formula  space group  method  result
rhombohedral Ba3Al2(HPO3)6  R-3, no. 148  r²SCAN  electron effective mass m_n* (density of states) 1.3 m_0; 300 K effective density of conduction-band states N_C 3.6e+19 cm⁻³; energy difference between the first and second conduction bands 0.74 eV; effective mass of holes 5.6 m_0; density of states effective mass of holes 4.4 m_0; valence-band effective DOS at 300 K 2.3e+20 cm⁻³
triclinic CuGaI2Br2  P1, no. 1  r²SCAN+rVV10  electron effective mass m_n* (density of states) 0.53 m_0; 300 K effective density of conduction-band states N_C 9.7e+18 cm⁻³; energy difference between the first and second conduction bands 1.66 eV; effective mass of holes 2.9 m_0; density of states effective mass of holes 4.1 m_0; valence-band effective DOS at 300 K 2.1e+20 cm⁻³
Cs4CrS4  P42/nmc  r²SCAN+rVV10  electron effective mass m_n* (density of states) 5.8 m_0; 300 K effective density of conduction-band states N_C 3.5e+20 cm⁻³; CB1–CB2 separation within the CBM spin channel 0.00 eV; effective mass of holes 6.6 m_0; density of states effective mass of holes 5.0 m_0; valence-band effective DOS at 300 K 2.8e+20 cm⁻³
monoclinic sodium scandium technetium oxide (Na2Sc2TcO6)  C2/m, no. 12  r²SCAN  electron effective mass m_n* (density of states) 8.3 m_0; 300 K effective density of conduction-band states N_C 6e+20 cm⁻³; CB1–CB2 separation within the CBM spin channel 0.04 eV; effective mass of holes 9.8 m_0; density of states effective mass of holes 14 m_0; valence-band effective DOS at 300 K 1.4e+21 cm⁻³
trigonal rubidium calcium plutonium chloride (RbCaPuCl6)  P-31c, no. 163  r²SCAN+rVV10  electron effective mass m_n* (density of states) 15 m_0; 300 K effective density of conduction-band states N_C 1.5e+21 cm⁻³; CB1–CB2 separation within the CBM spin channel 0.00 eV; exchange splitting between the conduction band minima of the two spin channels 1.65 eV; density of states effective mass of holes 24 m_0; valence-band effective DOS at 300 K 2.9e+21 cm⁻³
orthorhombic Li2SrPH  Cmcm, no. 63  r²SCAN  electron effective mass m_n* (density of states) 1.5 m_0; 300 K effective density of conduction-band states N_C 4.5e+19 cm⁻³; energy difference between the first and second conduction bands 0.65 eV; effective mass of holes 0.60 m_0; density of states effective mass of holes 0.83 m_0; valence-band effective DOS at 300 K 1.9e+19 cm⁻³
3R-CuScO2  -  r²SCAN  electron effective mass m_n* (density of states) 1.9 m_0; 300 K effective density of conduction-band states N_C 6.8e+19 cm⁻³; energy difference between the first and second conduction bands 1.40 eV; effective mass of holes 2.2 m_0; density of states effective mass of holes 13 m_0; valence-band effective DOS at 300 K 1.2e+21 cm⁻³
FrPaB2O6  Pmn21  r²SCAN  electron effective mass m_n* (density of states) 20 m_0; 300 K effective density of conduction-band states N_C 2.3e+21 cm⁻³; energy difference between the first and second conduction bands 0.00 eV; effective mass of holes 1.3 m_0; density of states effective mass of holes 2.2 m_0; valence-band effective DOS at 300 K 8.3e+19 cm⁻³